Simulation summary

Formula & Space group & Functional & Result \\
\hline
YZrRuIr & F$\bar{4}$3m & DFT-r2SCAN & unit cell volume (Z = 4) 296.6 Å³ \\
Fr$_2$RbBiH$_2$F$_4$ & I4/mmm & r2SCAN+D3(BJ) & unit cell volume 470.0 Å³; number of atoms in the cell 20; volume per atom 23.50 Å³ \\
LiB$_{13}$C$_2$ & Imma & DFT-r2SCAN & unit cell volume 491.5 Å³; number of formula units Z 4; volume per atom 7.680 Å³ \\
Mg$_5$Cd & P$\bar{6}$2m & DFT-PBEsol & unit cell volume (Z = 1) 129.6 Å³ \\
CeSH & P6$_3$/mmc & DFT-PBEsol & unit cell volume 95.19 Å³; number of atoms in the cell 6; volume per atom 15.86 Å³ \\
CsLiP$_2$O$_6$ & P1 & DFT-r2SCAN & unit cell volume 158.1 Å³; number of formula units Z 1 \\
NiRhZnAl & R3m & DFT-r2SCAN & unit cell volume (hexagonal axes) 300.0 Å³; number of atoms in the cell 24 \\
NbW$_3$Se$_8$ & Imm2 & PBE+D3(BJ) & unit cell volume (Z = 2) 482.6 Å³ \\
MgAu$_3$ & I4/mmm & DFT-r2SCAN & unit cell volume 138.4 Å³; number of formula units Z 2 \\
LBO (LBO) & - & r2SCAN+D4 & unit cell volume (Z = 4) 316.4 Å³ \\
KGd3O4Br2 & P4/mmm & r2SCAN+rVV10 & unit cell volume (Z = 1) 200.1 Å³ \\
Ag2CoSnS4 & I-42m & SevenNet-0 (machine-learned potential) & unit cell volume (16 atoms) 361.5 Å³; volume per atom 22.59 Å³ \\